- alpha-quartz SiO₂, H-H pair (Hᵢ–Hᵢ): PBE0 (remark: H_i–H_i(+2) is lower with its parts further apart) (+2/0) level relative to the valence band maximum 3.09 eV
- stannite Cu₂HgGeS₄, F incorporated on the S sublattice (F_S): r²SCAN with HSE06 band edges (+1/-1) level relative to the valence band maximum 0.94 eV, (+1/-1) level's depth below the conduction band minimum 0.15 eV
- C16H12N2O8 in P-1, Cl on O's site, site 2i at 0.31 0.17 0.72: HSE06 (+1/0) level relative to the valence band maximum 0.94 eV, donor ionization energy (+1/0) 2.30 eV
- Ag₂TeS₃ in No. 9, Te on the Ag site (Te_Ag), site 4a at 0.0 0.28 0.46: r²SCAN with HSE06 band edges (remark: further charges may be stable) (+3/+1) level relative to the valence band maximum 0.27 eV, (+3/+1) level's depth below the conduction band minimum 2.00 eV, (+1/-1) level relative to the valence band maximum 1.06 eV, (+1/-1) level's depth below the conduction band minimum 1.21 eV
- In₆WO₁₂ in No. 148, Cr incorporated on the In sublattice (Cr_In): r²SCAN with HSE06 band edges (+3/+2) level relative to the valence band maximum 1.49 eV, (+3/+2) level's depth below the conduction band minimum 2.21 eV, (+2/+1) level relative to the valence band maximum 1.83 eV, (+2/+1) level's depth below the conduction band minimum 1.87 eV, (+1/0) level relative to the valence band maximum 2.10 eV, donor ionization energy (+1/0) 1.60 eV
- Sr₂YSbO₆ in No. 14, vacancy on the Sr sublattice (V_Sr): r²SCAN with HSE06 band edges (+4/+1) level relative to the valence band maximum 0.09 eV, (+4/+1) level's depth below the conduction band minimum 5.68 eV, (-1/-2) level relative to the valence band maximum 1.48 eV, (-1/-2) level's depth below the conduction band minimum 4.29 eV
- non-crystalline Y₄₀O₆₀, H at an interstitial site (Hᵢ), mean over sites: r²SCAN (remark: the same calculation in HSE06 failed its lab check; a learned potential made the glass) (+1/0) level relative to the valence band maximum 3.90 eV, acceptor ionization energy (0/-1) 1.37 eV, (+1/-1) level relative to the valence band maximum 2.64 eV
- Cs₂HfF₆ in No. 164, Cl incorporated on the F sublattice (Cl_F): r²SCAN with HSE06 band edges (remark: further charges may be stable) (+2/+1) level relative to the valence band maximum 1.72 eV, (+2/+1) level's depth below the conduction band minimum 7.86 eV, (+1/0) level relative to the valence band maximum 1.89 eV, donor ionization energy (+1/0) 7.69 eV
- amorphous InGaZnO4, S on O's site, mean over sites: r²SCAN (remark: the same calculation in HSE06 failed its lab check; a learned potential made the glass) (+2/+1) level relative to the valence band maximum 1.15 eV, (+1/0) level relative to the valence band maximum 0.09 eV, (+2/0) level relative to the valence band maximum 0.62 eV
- Li₈N₂Se in No. 109, vacancy on the Se sublattice (V_Se): DD-RSH-CAM (remark: further charges may be stable) (+2/+1) level relative to the valence band maximum 1.43 eV, (+2/+1) level's depth below the conduction band minimum 2.30 eV, (+1/0) level relative to the valence band maximum 2.05 eV, donor ionization energy (+1/0) 1.68 eV
- MgHg₃Te₄ in No. 215, vacancy on the Mg sublattice (V_Mg): HSE06 (remark: further charges may be stable) (+3/+2) level relative to the valence band maximum 0.00 eV, (+3/+2) level's depth below the conduction band minimum 0.77 eV, (+2/0) level relative to the valence band maximum 0.21 eV, (+2/0) level's depth below the conduction band minimum 0.56 eV, (0/-2) level relative to the valence band maximum 0.42 eV, (0/-2) level's depth below the conduction band minimum 0.34 eV
- Ag₇PS₆ in No. 198, vacancy on the S sublattice (V_S), site 4a at 0.97 0.97 0.97: DD-RSH-CAM (+2/0) level relative to the valence band maximum 1.05 eV, (+2/0) level's depth below the conduction band minimum 1.23 eV